First-principles data

BaPu(AsO₄)₂ [C2/m, #12]; HSE06; calculated band gap: 3.26 eV
Sc₂CoZn₃ [R3̄m, #166]; r2SCAN; PDOS(E_F) of scandium 3d orbitals per eV per atom of Sc: 0.85; PDOS(E_F) of cobalt 3d orbitals per eV per atom of Co: 0.41; PDOS(E_F) of zinc 3d orbitals per eV per atom of Zn: 0.012
RhV₂S₆ [C2/m, #12]; r2SCAN+rVV10; V/N: 17.2 Å^3/atom
Zr2Pt9In [P4/mmm]; r2SCAN; magnitude of the In quadrupole coupling constant: 35.1 MHz; highest ν_NQR(In): 5.85 MHz
Y₃CrS₆ [Pnnm, #58], at 300 K; r2SCAN; 50% quantile of the κ_L-weighted phonon frequency distribution for a 100 nm grain size: 84 cm-1; 90% quantile of the κ_L-weighted phonon frequency distribution for a 100 nm grain size: 179 cm-1
ZnSnAsP [R3m, #160], valence-band holes; r2SCAN + spin-orbit coupling (remark: The undoped crystal's own electrons and holes change the coefficient by 10 μV/K or more up to 10¹⁹ per cm³ at 600 K and up to 10¹⁹ at 900 K, and the second set's often at heavier doping and lower temperature too. Those values, of which some even have their sign reversed, hang on the gap, and on giving electrons and holes the same relaxation time. r2SCAN usually makes a gap too narrow. HSE06 gives these bands a gap of 0.57 eV); thermopower at room temperature for a doping level of 1e+18 cm⁻³: 445 μV K⁻¹; thermopower at room temperature for a doping level of 1e+19 cm⁻³: 268 μV K⁻¹; thermopower at room temperature for a doping level of 1e+20 cm⁻³: 116 μV K⁻¹; thermopower at room temperature for a doping level of 1e+21 cm⁻³: 29 μV K⁻¹
Y₂Co₃Ru [R3̄m, #166]; r2SCAN + spin-orbit coupling; orbital moment of Co for c-axis magnetisation: 0.087 μB; orbital contribution to the Co magnetic moment with spins oriented along the a axis: 0.091 μB
Ba₂HoReO₆ [Fm3̄m, #225]; r2SCAN; bare Drude plasma energy: 1.72 eV; energy of the lowest-lying plasmon: 0.93 eV; spectral width of the transmission window above the plasmon: 0.29 eV; total solar absorptance of an opaque surface: 78 %; fraction of daylight transmitted by a 10-nm-thick film: 97 %; ⟨ε_2^inter⟩ (800–2500 nm): 2.5
Si5GeSn4 [R3m]; r2SCAN; V/N: 26.0 Å^3/atom
yttrium cyanamide [C2/m, #12], Hf substitutional on Y (Hf(Y)); r2SCAN with HSE06 band edges (remark: further charges may be stable); ε(−/+) − E_v: 3.42 eV; E_c − ε(−/+): 0.15 eV
Cs₂PtC₂ [P3̄m1, #164], electrons as charge carriers; HSE06 + spin-orbit coupling; thermopower at 600 K for a doping level of 1e+18 cm⁻³: -557 μV K⁻¹; thermopower at 600 K for a doping level of 1e+19 cm⁻³: -363 μV K⁻¹; thermopower at 600 K for a doping level of 1e+20 cm⁻³: -203 μV K⁻¹; thermopower at 600 K for a doping level of 1e+21 cm⁻³: -93 μV K⁻¹
Sc2OSe2 [C2/m]; HSE06; calculated band gap: 1.97 eV
La₄SbAs₂S [Imma, #74]; r2SCAN+rVV10; distance between the nearest lanthanum and arsenic atoms: 3.03 Å; distance between the nearest lanthanum and sulfur atoms: 3.10 Å; distance between the nearest lanthanum and antimony atoms: 3.16 Å
CsRhSe2 [R-3m]; vdW-DF3-opt2; effective mass of electrons: 0.29 m_0
B2 HfCo [Pm-3m], (110) surface; r2SCAN (remark: on (110), nearest to Co and Hf); r2SCAN activation energy for dissociation of adsorbed H₂O: 0.27 eV; H₂O dissociated-state energy with the fragments next to each other (r2SCAN meta-GGA): -3.28 eV; transition-state energy E_TS for dissociative adsorption of H₂O (r²SCAN): -0.679 eV
Li₃Tl₃PdO₈ [R3̄m, #166]; r2SCAN; energy offset between the first and second valence bands: 0.00 eV
BaSr₂Pd₂ [P4/mbm, #127]; r2SCAN (remark: metallic, and in good metals electrons carry most of the heat); B/G ratio: 1.86; longitudinal wave speed c_L: 3.12 km s⁻¹; speed of sound (transverse waves): 1.74 km s⁻¹; average sound speed v_avg: 1.94 km s⁻¹; T_D: 183 K; minimal lattice thermal conductivity (k_min): 0.37 W m⁻¹ K⁻¹
chalcopyrite cadmium silicon diarsenide, Tl substitutional on Cd (Tl(Cd)), 1 in 8; SevenNet-0 (machine-learned potential); substitution energy: 0.64 eV
CsAgRuCl₆ [P312, #149]; PBEsol; V/N: 31.1 Å^3/atom
Ag₂HgSiTe₄ [I4̄2m, #121]; r2SCAN + spin-orbit coupling (remark: The undoped crystal's own electrons and holes change the coefficient by 10 μV/K or more up to 10¹⁸ per cm³ at 300 K, up to 10¹⁹ at 600 K and up to 10²⁰ at 900 K, and the second set's often at heavier doping and lower temperature too. Those values, of which some even have their sign reversed, hang on the gap, and on giving electrons and holes the same relaxation time. r2SCAN usually makes a gap too narrow. HSE06 gives these bands a gap of 0.48 eV); undoped electrical conductivity over relaxation time at room temperature: 0.13 ×10¹⁸ per Ω m s; undoped electrical conductivity over relaxation time at 600 K: 0.76 ×10¹⁸ per Ω m s; undoped electrical conductivity over relaxation time at 900 K: 2.2 ×10¹⁸ per Ω m s
Mg₄Bi₃ [I4̄3d, #220]; LDA; density of states N(E) averaged over approximately E_F ± 0.4 eV: 0.505 states/eV per atom
Sn2Pt2S7Te [Cm]; r2SCAN; lowest zone-center optical phonon frequency (negative if imaginary): 71.24 cm-1
Bi₂OSe₂ [Ibam, #72]; r2SCAN+rVV10; distance to the convex hull: 102 meV atom⁻¹; cohesive energy: 3.34 eV atom⁻¹; density: 8.35 g cm⁻³; E_form (SOC): -0.538 eV atom⁻¹
ZnAl2SnSb4 [P-42m]; r2SCAN; density: 4.94 g cm⁻³; E_hull (compound itself excluded from the hull): 5 meV atom⁻¹; cohesive energy: 2.93 eV atom⁻¹
HfCoP [Pnma, #62]; r2SCAN; V/N: 13.4 Å^3/atom
BaScPt2Al [I-4m2]; r2SCAN; calculated band gap: 0.00 eV
Ba₇Br₂Cl₁₂ [P6̄, #174]; r2SCAN+rVV10; lattice vibrational free energy at 50 K: 21 meV atom⁻¹; lattice vibrational free energy at 100 K: 15 meV atom⁻¹; lattice vibrational free energy at 200 K: -12 meV atom⁻¹; lattice vibrational free energy at 298 K: -50 meV atom⁻¹; lattice vibrational free energy at 600 K: -212 meV atom⁻¹; lattice vibrational free energy at 1000 K: -486 meV atom⁻¹
TaW₅Mo₄ [P4/mmm, #123], +3% biaxial strain in the (001) plane; r2SCAN; calculated band gap: 0.00 eV
Fe₂Pu₃N₆ [I4/mmm, #139]; r2SCAN; enthalpy of formation: -1.00 eV atom⁻¹
Ag₃PtBr₈ [C222, #21]; r2SCAN+rVV10; distance between the nearest platinum and bromine atoms: 2.48 Å; distance between the nearest silver and bromine atoms: 2.65 Å
Sr₂RhTiO₆ [Fm3̄m, #225]; r2SCAN; mean local plus induced spin moment per Rh atom: 0.99 μB
BaSrPd₂ [Amm2, #38]; r2SCAN; PDOS(E_F) of barium 5d orbitals per eV per atom of Ba: 0.14; PDOS(E_F) of strontium 4d orbitals per eV per atom of Sr: 0.11; PDOS(E_F) of palladium 4d orbitals per eV per atom of Pd: 0.054